compound & symmetry & functional & remark & result \\
\hline
Sc2Ta3C4 & C2/m & r2SCAN & - & energy above the convex hull 0.0 meV/atom; crystal binding energy relative to isolated atoms 7.73 eV/atom; N(EF) 0.31 per eV per atom; unrenormalized Sommerfeld coefficient γ0 6.66 mJ/(mol K²); crystal density 9.83 g/cm^3; spin-orbit-corrected formation energy per atom -0.795 eV/atom \\
Sr2Cu4ZnSi3 & P-4m2 & r2SCAN & - & energy above the convex hull 55 meV/atom; crystal binding energy relative to isolated atoms 3.77 eV/atom; N(EF) 0.43 per eV per atom; unrenormalized Sommerfeld coefficient γ0 10.0 mJ/(mol K²); crystal density 5.51 g/cm^3 \\
Ti2Mo4Ge3C3 & C2/c & r2SCAN & - & energy above the convex hull 76 meV/atom; crystal binding energy relative to isolated atoms 5.91 eV/atom; N(EF) 0.56 per eV per atom; unrenormalized Sommerfeld coefficient γ0 15.8 mJ/(mol K²); crystal density 7.67 g/cm^3 \\
Dy5Au2Sb & I4/mcm & r2SCAN & 4f levels left out & energy above the convex hull 10 meV/atom; N(EF) 0.76 per eV per atom; unrenormalized Sommerfeld coefficient γ0 14.32 mJ/(mol K²); crystal density 10.54 g/cm^3; spin-orbit-corrected formation energy per atom -0.894 eV/atom \\
NaCeNiSe3 & P2_1/m & r2SCAN+rVV10 & - & energy above the convex hull 109 meV/atom; crystal binding energy relative to isolated atoms 4.39 eV/atom; N(EF) 0.97 per eV per atom; unrenormalized Sommerfeld coefficient γ0 13.68 mJ/(mol K²); crystal density 4.98 g/cm^3 \\
Zr13Zn2 & P-1 & r2SCAN & - & energy above the convex hull 47 meV/atom; crystal binding energy relative to isolated atoms 5.17 eV/atom; N(EF) 0.84 per eV per atom; unrenormalized Sommerfeld coefficient γ0 29.6 mJ/(mol K²); crystal density 6.61 g/cm^3 \\
Na2PuHfS4 & P2/m & r2SCAN & - & energy above the convex hull 47 meV/atom; crystal binding energy relative to isolated atoms 4.73 eV/atom; N(EF) 0.30 per eV per atom; unrenormalized Sommerfeld coefficient γ0 5.68 mJ/(mol K²); crystal density 5.74 g/cm^3; spin-orbit-corrected formation energy per atom -1.771 eV/atom \\
MnPt6Zn & P4/mmm & r2SCAN & - & energy above the convex hull 0.0 meV/atom; crystal binding energy relative to isolated atoms 5.30 eV/atom; N(EF) 0.74 per eV per atom; unrenormalized Sommerfeld coefficient γ0 14.00 mJ/(mol K²); crystal density 18.05 g/cm^3; spin-orbit-corrected formation energy per atom -0.422 eV/atom \\
Ba2AgAu6Sn & C2/m & r2SCAN & - & energy above the convex hull 80 meV/atom; crystal binding energy relative to isolated atoms 3.56 eV/atom; N(EF) 0.33 per eV per atom; unrenormalized Sommerfeld coefficient γ0 7.8 mJ/(mol K²); crystal density 10.69 g/cm^3; spin-orbit-corrected formation energy per atom -0.476 eV/atom \\
Sr4RhSb & C2/c & r2SCAN & - & energy above the convex hull 57 meV/atom; crystal binding energy relative to isolated atoms 3.12 eV/atom; N(EF) 0.37 per eV per atom; unrenormalized Sommerfeld coefficient γ0 5.16 mJ/(mol K²); crystal density 4.38 g/cm^3; spin-orbit-corrected formation energy per atom -0.593 eV/atom \\
Sr3Pd6Ga2 & Im-3m & r2SCAN & - & energy above the convex hull 36 meV/atom; crystal binding energy relative to isolated atoms 3.94 eV/atom; N(EF) 0.41 per eV per atom; unrenormalized Sommerfeld coefficient γ0 10.7 mJ/(mol K²); crystal density 7.51 g/cm^3 \\
YNi3Ga4 & P4/mmm & r2SCAN & - & energy above the convex hull 96 meV/atom; crystal binding energy relative to isolated atoms 4.14 eV/atom; N(EF) 0.55 per eV per atom; unrenormalized Sommerfeld coefficient γ0 10.40 mJ/(mol K²); crystal density 7.26 g/cm^3 \\
LaMg5Ge2 & Immm & r2SCAN & - & energy above the convex hull 60 meV/atom; crystal binding energy relative to isolated atoms 2.89 eV/atom; N(EF) 0.33 per eV per atom; unrenormalized Sommerfeld coefficient γ0 6.32 mJ/(mol K²); crystal density 3.71 g/cm^3 \\
IrPdZn5 & P4/mmm & r2SCAN & - & energy above the convex hull 98 meV/atom; crystal binding energy relative to isolated atoms 2.91 eV/atom; N(EF) 0.31 per eV per atom; unrenormalized Sommerfeld coefficient γ0 5.11 mJ/(mol K²); crystal density 9.82 g/cm^3; spin-orbit-corrected formation energy per atom -0.245 eV/atom \\
RuRh2Al3 & P4/mmm & r2SCAN & - & energy above the convex hull 11 meV/atom; crystal binding energy relative to isolated atoms 5.71 eV/atom; N(EF) 0.26 per eV per atom; unrenormalized Sommerfeld coefficient γ0 3.72 mJ/(mol K²); crystal density 8.13 g/cm^3 \\
ordered Ba2.5Sr0.5Au2 & C2/m & r2SCAN & - & energy above the convex hull 29 meV/atom; crystal binding energy relative to isolated atoms 3.20 eV/atom; N(EF) 0.65 per eV per atom; unrenormalized Sommerfeld coefficient γ0 7.70 mJ/(mol K²); crystal density 6.00 g/cm^3; spin-orbit-corrected formation energy per atom -0.629 eV/atom \\
Al2PuAmO6 & I-42m & r2SCAN+U & - & energy above the convex hull 8 meV/atom; N(EF) 0.18 per eV per atom; unrenormalized Sommerfeld coefficient γ0 4.3 mJ/(mol K²); crystal density 10.01 g/cm^3; density of states at the Fermi level with spin-orbit coupling 0.21 per eV per atom \\
Ni6Ga2H & Fm-3m & r2SCAN & - & energy above the convex hull 0.0 meV/atom; crystal binding energy relative to isolated atoms 4.28 eV/atom; N(EF) 0.66 per eV per atom; unrenormalized Sommerfeld coefficient γ0 13.95 mJ/(mol K²); crystal density 9.05 g/cm^3 \\
CaNiAl3 & P21/m & r2SCAN & - & energy above the convex hull 38 meV/atom; crystal binding energy relative to isolated atoms 3.96 eV/atom; N(EF) 0.42 per eV per atom; unrenormalized Sommerfeld coefficient γ0 5.00 mJ/(mol K²); crystal density 3.33 g/cm^3 \\
Sr2Pt3AuSi4 & P-4m2 & r2SCAN & - & energy above the convex hull 21 meV/atom; crystal binding energy relative to isolated atoms 5.14 eV/atom; N(EF) 0.38 per eV per atom; unrenormalized Sommerfeld coefficient γ0 9.0 mJ/(mol K²); crystal density 9.51 g/cm^3; spin-orbit-corrected formation energy per atom -0.861 eV/atom \\
NiCu14Au & Amm2 & r2SCAN & - & energy above the convex hull 27 meV/atom; crystal binding energy relative to isolated atoms 3.90 eV/atom; N(EF) 0.33 per eV per atom; unrenormalized Sommerfeld coefficient γ0 12.5 mJ/(mol K²); crystal density 10.07 g/cm^3; spin-orbit-corrected formation energy per atom 0.012 eV/atom \\
EuZn11 & I41/amd & r2SCAN & - & energy above the convex hull 0.0 meV/atom; crystal binding energy relative to isolated atoms 1.77 eV/atom; N(EF) 0.20 per eV per atom; unrenormalized Sommerfeld coefficient γ0 5.6 mJ/(mol K²); crystal density 7.73 g/cm^3 \\
Hf4IrSi & P4/mcc & r2SCAN & - & energy above the convex hull 94 meV/atom; crystal binding energy relative to isolated atoms 6.91 eV/atom; N(EF) 1.09 per eV per atom; unrenormalized Sommerfeld coefficient γ0 15.48 mJ/(mol K²); crystal density 13.46 g/cm^3; spin-orbit-corrected formation energy per atom -0.718 eV/atom \\
Y5Ir4Ag & P4/mmm & r2SCAN & - & energy above the convex hull 6 meV/atom; crystal binding energy relative to isolated atoms 5.98 eV/atom; N(EF) 0.32 per eV per atom; unrenormalized Sommerfeld coefficient γ0 7.5 mJ/(mol K²); crystal density 10.58 g/cm^3; spin-orbit-corrected formation energy per atom -0.760 eV/atom \\